Computed values

Crystal & Space group & Case & Theory & Result & measured \\
\hline
orthorhombic AgYS2 & P2_12_12_1 & - & r2SCAN & density 4.87 g/cc; formation energy with respect to competing phases 6 meV per atom; atomization energy per atom 4.79 eV/atom & - \\
rhombohedral Ga2LiSbO6 & R3 & - & PBE & density 5.75 g/cc; formation energy with respect to competing phases 41 meV per atom; atomization energy per atom 4.53 eV/atom & - \\
Heusler AlNbCo2 & Fm-3m & - & r2SCAN & density 7.55 g/cc; formation energy with respect to competing phases -123 meV per atom; atomization energy per atom 5.33 eV/atom; density of states at the Fermi energy 0.20 per eV per atom & - \\
AgSbO3 & Fd-3m & - & r2SCAN & density 6.78 g/cc; atomization energy per atom 3.94 eV/atom & - \\
NaHgCl3 & I4mm & - & r²SCAN+rVV10 & density 4.20 g/cc; atomization energy per atom 2.47 eV/atom & - \\
monoclinic Ba2SiTe4 & P2_1/m & - & r2SCAN & density 5.09 g/cc; formation energy with respect to competing phases 35 meV per atom; atomization energy per atom 3.80 eV/atom & density 5.22 g/cm³ (monoclinic) \\
cubic TlK2Sb & Fm-3m & - & r²SCAN+rVV10 & density 4.91 g/cc; formation energy with respect to competing phases 120 meV per atom; atomization energy per atom 2.10 eV/atom & - \\
monoclinic Cr3Mn2O8 & C2/m & - & r²SCAN+U & density 4.73 g/cc; formation energy with respect to competing phases 99 meV per atom; density of states at the Fermi energy 0.42 per eV per atom & - \\
SmOs2Si2 & I4/mmm & - & r2SCAN & density 11.42 g/cc; formation energy with respect to competing phases -111 meV per atom; density of states at the Fermi energy 0.50 per eV per atom & - \\
CsCl-type ruthenium monosilicide & Pm-3m & uniaxial strain ε = -1.5% along [110] & PBEsol & density 8.740 g/cc; average nearest-neighbor distance ⟨d_NN⟩ 2.496 Å; shortest Si nearest-neighbour distance 2.496 Å; maximum first-shell bond length around silicon 2.537 Å; mean lateral strain ε_lat 0.568 % & unstrained RuSi (β, B2, Pm-3m): density 8.5 g/cm³ \\
Cs4CuHgO4 & C2/c & - & r²SCAN+rVV10 & density 5.32 g/cc; formation energy with respect to competing phases 93 meV per atom; atomization energy per atom 3.06 eV/atom & - \\
trigonal Pt2RhIr & P3m1 & - & PBEsol & density 19.69 g/cc; average nearest-neighbor distance ⟨d_NN⟩ 2.681 Å; a 2.725 Å; c-axis lattice parameter 8.985 Å; first-shell ⟨d⟩ at the Pt site 2.752 Å & - \\
LiHS·H2O & Pmn21 & - & optB86b-vdW & density 1.30 g/cc; formation energy with respect to competing phases 23 meV per atom & - \\
hexagonal Cu3LaCa6 & P6_3mc & - & PBE & density 3.06 g/cc; formation energy with respect to competing phases 45 meV per atom; atomization energy per atom 2.68 eV/atom; density of states at the Fermi energy 0.95 per eV per atom & - \\
trigonal Ta2CCl2 & P-3m1 & - & r²SCAN+rVV10 & density 8.76 g/cc; atomization energy per atom 6.54 eV/atom; density of states at the Fermi energy 0.30 per eV per atom & - \\
orthorhombic Be3Cs2S4 & C222 & - & PBE & density 3.56 g/cc; formation energy with respect to competing phases 33 meV per atom; atomization energy per atom 3.83 eV/atom & - \\
Rb2BaS2 & P-3m1 & - & r2SCAN & density 3.48 g/cc; formation energy with respect to competing phases 82 meV per atom; atomization energy per atom 3.50 eV/atom & - \\
tetragonal BiSrKIBr & P4/nmm & - & r²SCAN+rVV10 & density 5.02 g/cc; formation energy with respect to competing phases 47 meV per atom; atomization energy per atom 3.24 eV/atom; density of states at the Fermi energy 0.11 per eV per atom & - \\
hexagonal Bi5MgPr3 & P6_3/mcm & - & r2SCAN & density 9.13 g/cc; formation energy with respect to competing phases 93 meV per atom; density of states at the Fermi energy 0.57 per eV per atom & - \\
TlAuF4 & I4/mcm & - & r2SCAN & density 7.16 g/cc; formation energy with respect to competing phases 41 meV per atom; atomization energy per atom 3.06 eV/atom & - \\
orthorhombic Mo3BaO3N2 & Pmna & - & r2SCAN & density 7.43 g/cc; formation energy with respect to competing phases 40 meV per atom; atomization energy per atom 5.78 eV/atom; density of states at the Fermi energy 0.31 per eV per atom & - \\
rhombohedral GaScF6 & R-3 & nonmagnetic calculation & r2SCAN & density 3.56 g/cc; atomization energy per atom 5.10 eV/atom & - \\
monoclinic Ni2Ba2O5 & C2 & - & r2SCAN & density 6.28 g/cc; formation energy with respect to competing phases 98 meV per atom; atomization energy per atom 4.97 eV/atom & - \\
cubic Ru2TmSb & Fm-3m & - & r2SCAN & density 11.99 g/cc; formation energy with respect to competing phases 107 meV per atom; density of states at the Fermi energy 0.046 per eV per atom & - \\